Calculated properties

crystal	space group	theory	conventional cell volume [Å³]	number of formula units Z
Ag5InGe	P4/mmm	r²SCAN	131.9	1